{"compound": "Li3UN3", "space_group": "P-31m", "method": "GGA-PBE", "unit cell volume [Å³]": 165.1, "number of atoms in the cell": 14}
{"compound": "Ti2PdZn", "space_group": "P4/mmm", "method": "rSCAN", "conventional cell volume [Å³]": 61.69, "number of formula units Z": 1, "volume per atom [Å³]": 15.42}
{"compound": "Y16Mg3Ir4Al", "space_group": "R3m", "method": "r²SCAN", "unit cell volume (hexagonal axes, Z = 3) [Å³]": 1941}
{"compound": "Mn4Ni15Ga", "space_group": "P4/mmm", "method": "r²SCAN", "unit cell volume (20 atoms) [Å³]": 223.0}